Calculated properties

| Crystal | Space group | Method | Remark | Total spin moment per formula unit [μB] |
|---|---|---|---|---|
| tetragonal Ba$_{3}$RuO$_{5}$ | P4/mmm, tetragonal | DFT-r2SCAN | the magnetic order is undecided | 2.03 |
| orthorhombic RuPtAuCu | Pmm2, orthorhombic | DFT-PBE | doubtful; another spin order may be lower | 0.67 |